DFT results

According to r2SCAN, FeNi2Al4 in I4/mmm has a unit cell volume (14 atoms) of 185.1 Å³.
According to r2SCAN, rhombohedral C<sub>3</sub>NTi<sub>4</sub> in R-3m has a unit-cell volume (hexagonal axes, Z = 3) of 239.3 Å³ and a volume per atom of 9.970 Å³.
According to LDA, monoclinic HgSSeZn in Cc has a cell volume V of 372.3 Å³ and a number of formula units Z of 4.
According to r2SCAN+rVV10, rhombohedral CsGa<sub>2</sub>I<sub>8</sub>Li in R-3 has a conventional cell volume (hexagonal axes, 36 atoms) of 1398 Å³.
According to PBEsol, trigonal RaPbTeO₆ in P312, no. 149 has a volume of the unit cell of 154.5 Å³ and a number of atoms in the cell of 9.
At the SevenNet-l3i5 (machine-learned potential) level, orthorhombic AgGaO<sub>2</sub> (silver gallium oxide) in Cmmm shows a unit cell volume (16 atoms) of 243.7 Å³ and a volume per atom of 15.23 Å³.
At the PBEsol level, orthorhombic AgNi<sub>2</sub>Sn in Pmm2 shows a unit cell volume (Z = 2) of 114.2 Å³.
At the MACE-MPA-0 (machine-learned potential) level, orthorhombic Br<sub>2</sub>ClCsSn in Amm2 shows a conventional cell volume of 389.8 Å³ and a number of formula units Z of 2.
At the BLYP+D3(BJ) level, monoclinic Cd<sub>5</sub>S<sub>2</sub>SeTe<sub>2</sub> in Cm shows a conventional cell volume (20 atoms) of 580.2 Å³.
At the PBEsol level, tetragonal Cu<sub>2</sub>GeP<sub>2</sub> in I-42d shows a conventional cell volume of 321.5 Å³ and a number of atoms in the cell of 20.
According to r2SCAN, tetragonal Ir<sub>5</sub>Sn<sub>7</sub> in I4mm has a cell volume of 478.6 Å³ and a number of formula units Z of 2.
According to r2SCAN, monoclinic GaGe<sub>2</sub>Li<sub>5</sub>O<sub>8</sub> in Cc has a cell volume of 672.0 Å³, a number of atoms in the cell of 64 and a volume per atom of 10.50 Å³.